First-principles data

DFT-PBEsol predicts that Mg4Pt2PdIn (R-3m) has an elastic constant C33 of 182.3 GPa, an elastic constant C44 of 31.67 GPa, a polycrystalline Poisson's ratio ν (Hill average) of 0.346, a polycrystalline longitudinal sound velocity of 4.056 km s⁻¹, a shear sound speed (polycrystalline) of 1.968 km s⁻¹ and a θ_D^el of 257.9 K. r²SCAN+rVV10 predicts that NaBa4P3O (I4/mcm) has a first-neighbor distance r(P–P) of 2.28 angstrom, a first-neighbor distance r(Ba–O) of 2.53 angstrom, a first-neighbor distance r(Ba–P) of 3.27 angstrom and a first-neighbor distance r(Na–P) of 3.28 angstrom. DFT (r2SCAN) predicts that Ag2ScInS4 (I-4) has a maximum phonon frequency of 392 cm⁻¹, a highest LO phonon frequency at Γ of 392 cm⁻¹, a centroid of the phonon DOS of 179 cm⁻¹, a θ_D (from mean phonon frequency) of 343 K, a largest phonon band gap of 34 cm⁻¹ and an energy of zero-point lattice vibrations of 33.3 meV per atom. HISS gives Mg8SeSTe6 (Pm) (ε_[010] = +2%, uniaxial) a calculated energy gap of 3.67 eV. DFT (r2SCAN) predicts that Y6CrGe2S14 (P1) has a hull distance of 16 meV per atom, a cohesive energy E_c of 5.12 eV atom⁻¹ and a theoretical density of 4.03 g/cm3. DFT (LDA) gives NbWV2S5Te3 (Pm) an average DOS within approximately ±0.4 eV of the Fermi level of 0.652 states/eV per atom, a largest local spin magnetic moment μ_spin of 0.000 μ_B and a spin polarization P close to the Fermi level of -3.65 %. DFT (r2SCAN) gives Sc5SnSe4 (I4/m) a first-neighbor distance r(Sc–Se) of 2.74 angstrom and a first-neighbor distance r(Sc–Sn) of 2.78 angstrom. DFT (r2SCAN) predicts that La3BeCrS7 (P63) (T = 600 K) has a frequency at 50% cumulative lattice thermal conductivity of 39 cm⁻¹ and a frequency at 90% cumulative lattice thermal conductivity of 155 cm⁻¹. hybrid DFT (HSE06) predicts that HfAu4Hg (C2/m) has an average DOS within approximately ±0.2 eV of the Fermi level of 0.281 states/eV per atom. DFT (r2SCAN) predicts that Zr4C3Sb (P63/mmc) has an interband contribution to ε_2 at 3 eV of 12 and an interband contribution to ε_2 at 5 eV of 8.6. DFT (r2SCAN) gives nitrogen in an interstitial position in HfTaC2 (R-3m) a change in total cell magnetisation on addition of one nitrogen atom of 0.00 μ_B. DFT (r2SCAN) predicts that Pd4SnGe (Pnma) has a ρλ figure of merit along the worst transport axis of 24.7 ×10⁻¹⁶ Ω m². DFT (r2SCAN) gives Sm3BeCrS7 (P63) (T = 300 K) a median heat-carrier speed in the most thermally conductive direction of 2.1 km s⁻¹ and a median τ_ph (heat carriers, highest-κ direction) of 15 ps. HSE06 with spin–orbit coupling gives electron transport in cesium silver antimony chloride double perovskite (Fm-3m) a thermopower at 300 K for a doping level of 1e+18 cm⁻³ of -487 μV K⁻¹, a thermopower at 300 K for a doping level of 1e+19 cm⁻³ of -291 μV K⁻¹, a thermopower at 300 K for a doping level of 1e+20 cm⁻³ of -118 μV K⁻¹ and a thermopower at 300 K for a doping level of 1e+21 cm⁻³ of -29 μV K⁻¹. DFT-PBEsol predicts that Ca4Zr3PbO12 (Im-3m) has a polycrystalline Poisson's ratio ν (Hill average) of 0.292, a polycrystalline longitudinal sound velocity of 7.241 km s⁻¹, a shear sound speed (polycrystalline) of 3.924 km s⁻¹ and a θ_D^el of 541.3 K. DFT (r2SCAN) predicts that PdPtS2 (Pmna) has a calculated smallest direct gap including spin–orbit coupling (SOC) of 0.20 eV.